Q: What does r²SCAN give for Gd2Mo4O15 [#2]?
A: The electron density of states mass is 8.2 m_e, the effective density of conduction states at 300 K is 5.8e+20 per cm³, the distance to the next conduction band of its spin is 0.27 eV, the hole mass is 18 m_e, the hole density of states mass is 9.1 m_e and the effective density of valence states at 300 K is 6.8e+20 per cm³.

Q: What does r²SCAN give for CuGeO3 [#55]?
A: The electron density of states mass is 15 m_e, the effective density of conduction states at 300 K is 1.5e+21 per cm³, the distance to the next conduction band of its spin is 0.00 eV, the hole mass is 10 m_e, the hole density of states mass is 7.6 m_e and the effective density of valence states at 300 K is 5.2e+20 per cm³.

Q: What does r²SCAN+rVV10 give for CaAg2SnSe4 [I222]?
A: The electron density of states mass is 0.32 m_e, the effective density of conduction states at 300 K is 4.5e+18 per cm³, the distance to the next conduction band is 1.04 eV, the hole mass is 0.36 m_e, the hole density of states mass is 0.45 m_e and the effective density of valence states at 300 K is 7.5e+18 per cm³.

Q: What does r²SCAN+rVV10 give for Sr2MgAsP [#36]?
A: The electron density of states mass is 0.51 m_e, the effective density of conduction states at 300 K is 9.3e+18 per cm³, the distance to the next conduction band is 0.67 eV, the hole mass is 0.76 m_e, the hole density of states mass is 0.91 m_e and the effective density of valence states at 300 K is 2.2e+19 per cm³.

Task: estimate the r²SCAN result for La3GdZr4O14 [#166].
Answer: electron density of states mass 1.9 m_e, effective density of conduction states at 300 K 6.8e+19 per cm³, distance to the next conduction band of its spin 0.05 eV, distance to the conduction bottom of the other spin 0.04 eV, hole mass 2.1 m_e and hole density of states mass 3.8 m_e

Task: estimate the r²SCAN result for Rb2PdH4 [#136].
Answer: electron density of states mass 1.2 m_e, effective density of conduction states at 300 K 3.2e+19 per cm³, distance to the next conduction band 0.87 eV, hole mass 12 m_e, hole density of states mass 26 m_e and effective density of valence states at 300 K 3.3e+21 per cm³

Q: What does r²SCAN+rVV10 give for KNaMgTe2 [#119]?
A: The electron density of states mass is 0.23 m_e, the effective density of conduction states at 300 K is 2.8e+18 per cm³, the distance to the next conduction band is 0.77 eV, the hole mass is 0.79 m_e, the hole density of states mass is 2.4 m_e and the effective density of valence states at 300 K is 9.4e+19 per cm³.

Task: estimate the r²SCAN+rVV10 result for La2USe5 [#62].
Answer: electron density of states mass 1.7 m_e, effective density of conduction states at 300 K 5.4e+19 per cm³, distance to the next conduction band of its spin 0.23 eV, hole mass 2.1 m_e, hole density of states mass 3.0 m_e and effective density of valence states at 300 K 1.3e+20 per cm³

Task: estimate the r²SCAN+rVV10 result for C16H12CdN6S4 [#14].
Answer: electron density of states mass 8.7 m_e, effective density of conduction states at 300 K 6.5e+20 per cm³, distance to the next conduction band 0.00 eV, hole mass 2.6 m_e, hole density of states mass 2.3 m_e and effective density of valence states at 300 K 8.6e+19 per cm³

Task: estimate the r²SCAN result for K2YbBe2F8 [#166].
Answer: electron density of states mass 0.56 m_e, effective density of conduction states at 300 K 1e+19 per cm³ and distance to the next valence band 0.00 eV

Q: What does r²SCAN+U give for Ac2MnSnO6 [#12]?
A: The electron density of states mass is 0.39 m_e, the effective density of conduction states at 300 K is 6e+18 per cm³, the distance to the next conduction band of its spin is 0.72 eV, the hole mass is 1.3 m_e, the hole density of states mass is 2.7 m_e and the effective density of valence states at 300 K is 1.1e+20 per cm³.

Task: estimate the r²SCAN+U+rVV10 result for K2PbMnCl6 [#12].
Answer: electron density of states mass 2.8 m_e, effective density of conduction states at 300 K 1.2e+20 per cm³, distance to the next conduction band of its spin 0.17 eV, hole mass 2.4 m_e, hole density of states mass 3.6 m_e and effective density of valence states at 300 K 1.7e+20 per cm³

Task: estimate the r²SCAN result for Na2In2(HPO4)4·H2O [#2].
Answer: electron density of states mass 0.50 m_e, effective density of conduction states at 300 K 9e+18 per cm³, distance to the next conduction band 1.30 eV, hole mass 11 m_e, hole density of states mass 10 m_e and effective density of valence states at 300 K 7.9e+20 per cm³

Q: What does r²SCAN give for ZnSnAsP [#24]?
A: The electron density of states mass is 0.063 m_e, the effective density of conduction states at 300 K is 3.9e+17 per cm³, the distance to the next conduction band is 0.70 eV, the hole mass is 0.38 m_e, the hole density of states mass is 0.75 m_e and the effective density of valence states at 300 K is 1.6e+19 per cm³.

Task: estimate the r²SCAN+rVV10 result for C9H17B10NO [#2].
Answer: electron density of states mass 8.2 m_e, effective density of conduction states at 300 K 5.9e+20 per cm³, distance to the next conduction band 0.00 eV, hole mass 29 m_e, hole density of states mass 15 m_e and effective density of valence states at 300 K 1.5e+21 per cm³

Q: What does r²SCAN give for GdBiCu2O2Se2 [#99]?
A: The electron density of states mass is 0.25 m_e, the effective density of conduction states at 300 K is 3.1e+18 per cm³, the distance to the next conduction band of its spin is 1.27 eV, the hole mass is 1.8 m_e, the hole density of states mass is 10 m_e and the effective density of valence states at 300 K is 7.9e+20 per cm³.

Q: What does r²SCAN+rVV10 give for C15H13F2NO4 [#2]?
A: The electron density of states mass is 5.1 m_e, the effective density of conduction states at 300 K is 2.9e+20 per cm³, the distance to the next conduction band is 0.08 eV, the hole mass is 7.0 m_e, the hole density of states mass is 6.4 m_e and the effective density of valence states at 300 K is 4.1e+20 per cm³.

Task: estimate the r²SCAN result for Sr2LaPaO6 [#14].
Answer: electron density of states mass 15 m_e, effective density of conduction states at 300 K 1.4e+21 per cm³, distance to the next conduction band 0.00 eV, hole mass 2.7 m_e, hole density of states mass 5.3 m_e and effective density of valence states at 300 K 3e+20 per cm³

Q: What does r²SCAN+U give for TlMnF6 [#2]?
A: The electron density of states mass is 2.1 m_e, the effective density of conduction states at 300 K is 7.7e+19 per cm³, the distance to the next conduction band of its spin is 1.02 eV, the hole mass is 29 m_e, the hole density of states mass is 14 m_e and the effective density of valence states at 300 K is 1.3e+21 per cm³.

Task: estimate the r²SCAN result for LiDyZrS4 [#74].
Answer: electron density of states mass 0.59 m_e, effective density of conduction states at 300 K 1.1e+19 per cm³, distance to the next conduction band 0.20 eV, hole mass 0.81 m_e, hole density of states mass 0.93 m_e and effective density of valence states at 300 K 2.3e+19 per cm³

Task: estimate the r²SCAN result for CsRb2Tl3F6 [#12].
Answer: electron density of states mass 0.50 m_e, effective density of conduction states at 300 K 8.9e+18 per cm³, distance to the next conduction band 0.48 eV, hole mass 4.6 m_e, hole density of states mass 5.8 m_e and effective density of valence states at 300 K 3.5e+20 per cm³

Q: What does r²SCAN+U+rVV10 give for TlMnCrCl6 [#149]?
A: The electron density of states mass is 2.2 m_e, the effective density of conduction states at 300 K is 8.3e+19 per cm³, the distance to the next conduction band of its spin is 0.21 eV, the distance to the conduction bottom of the other spin is 1.33 eV, the hole mass is 1.6 m_e and the hole density of states mass is 1.5 m_e.

Task: estimate the r²SCAN+rVV10 result for Rb2CuP [#63].
Answer: electron density of states mass 0.45 m_e, effective density of conduction states at 300 K 7.6e+18 per cm³, distance to the next conduction band 0.29 eV, hole mass 2.8 m_e, hole density of states mass 2.3 m_e and effective density of valence states at 300 K 8.9e+19 per cm³

Q: What does r²SCAN give for Li4Ca3Ge2N6 [C2/m]?
A: The electron density of states mass is 1.8 m_e, the effective density of conduction states at 300 K is 5.8e+19 per cm³, the distance to the next conduction band is 0.75 eV, the hole mass is 1.1 m_e, the hole density of states mass is 2.0 m_e and the effective density of valence states at 300 K is 7.3e+19 per cm³.

Task: estimate the r²SCAN+rVV10 result for Cs2Zn2S3 [#12].
Answer: electron density of states mass 0.31 m_e, effective density of conduction states at 300 K 4.4e+18 per cm³, distance to the next conduction band 0.73 eV, hole mass 1.6 m_e, hole density of states mass 3.6 m_e and effective density of valence states at 300 K 1.7e+20 per cm³

Task: estimate the r²SCAN result for Li5ScCl8 [#65].
Answer: electron density of states mass 8.1 m_e, effective density of conduction states at 300 K 5.7e+20 per cm³, distance to the next conduction band 0.01 eV, hole mass 3.4 m_e, hole density of states mass 7.5 m_e and effective density of valence states at 300 K 5.1e+20 per cm³

Task: estimate the r²SCAN result for RbK2YF6 [#14].
Answer: electron density of states mass 0.58 m_e, effective density of conduction states at 300 K 1.1e+19 per cm³, distance to the next conduction band 1.58 eV, hole mass 21 m_e, hole density of states mass 21 m_e and effective density of valence states at 300 K 2.4e+21 per cm³

Task: estimate the r²SCAN+rVV10 result for Rb3NaTe2 [#72].
Answer: electron density of states mass 0.26 m_e, effective density of conduction states at 300 K 3.4e+18 per cm³, distance to the next conduction band 1.11 eV, hole mass 6.0 m_e, hole density of states mass 6.8 m_e and effective density of valence states at 300 K 4.5e+20 per cm³

Q: What does r²SCAN give for PmCuMgSe3 [P21/m]?
A: The electron density of states mass is 0.51 m_e, the effective density of conduction states at 300 K is 9.1e+18 per cm³, the distance to the next conduction band is 0.40 eV, the hole mass is 1.0 m_e, the hole density of states mass is 2.8 m_e and the effective density of valence states at 300 K is 1.2e+20 per cm³.

Q: What does r²SCAN give for DyCuW2O8 [#2]?
A: The electron density of states mass is 3.0 m_e, the effective density of conduction states at 300 K is 1.3e+20 per cm³, the distance to the next conduction band is 0.50 eV, the hole mass is 3.8 m_e, the hole density of states mass is 3.5 m_e and the effective density of valence states at 300 K is 1.7e+20 per cm³.

Task: estimate the r²SCAN+U result for Mg30ZnTiO32 [#123].
Answer: electron density of states mass 0.27 m_e, effective density of conduction states at 300 K 3.6e+18 per cm³, distance to the next conduction band of its spin 0.55 eV, distance to the conduction bottom of the other spin 0.04 eV, hole density of states mass 19 m_e and effective density of valence states at 300 K 2.1e+21 per cm³

Task: estimate the r²SCAN+rVV10 result for TlAuBr2Cl2 [#15].
Answer: electron density of states mass 12 m_e, effective density of conduction states at 300 K 1.1e+21 per cm³, distance to the next conduction band 0.00 eV, hole mass 3.2 m_e, hole density of states mass 10 m_e and effective density of valence states at 300 K 8.2e+20 per cm³